At the DFT (PBEsol) level, a neutral missing S atom (next to 3 Cd and 1 Mg) in ordered Mg0.4Cd0.6S (space group Imm2, no. 44) (30-atom simulation cell, with respect to the elemental phases) shows an E_f of 2.91 eV.

At the DFT (PBEsol) level, a neutral Ir vacancy in BaIr4Ge6 (space group I-42m) (33-atom cell, from the pure elements) shows an E_f of 2.05 eV.

According to BLYP, a neutral Au vacancy in Sc3Au2CuZn3 (space group P31m) (27-atom cell, from the pure elements) (remark: doubtful: it includes the strain energy of another functional's geometry) has an E_f of 1.80 eV.

At the r2SCAN+rVV10 level, a neutral missing In atom in Ba5In4Te4S7 (space group Imm2, no. 44) (Wyck. 4d, frac. coords [0, 0.3, 0.63], In-rich regime) shows an E_f of 3.29 eV.

According to HSE06 hybrid DFT, a neutral Mo-on-Ga antisite in MoGaO4 (space group I41md, no. 109) (36-atom simulation cell, with respect to the elemental phases) (remark: doubtful: it includes the strain energy of another functional's geometry) has an E_f of 0.34 eV.

According to r2SCAN meta-GGA, a neutral missing Ni atom in NiGe2 (space group Cmce, no. 64) (nickel chemical potential at its upper limit) has an E_f of 1.27 eV.

According to r2SCAN meta-GGA, a neutral missing N atom in Ta3Zn3N (space group Fd-3m, no. 227) (nitrogen chemical potential at its upper limit) has an E_f of 3.14 eV.

According to DFT-LDA, a neutral Ge vacancy (site 2 of 4) in Sn7Ge4Si (space group P3m1) (36-atom cell, from the pure elements) has an E_f of 1.89 eV.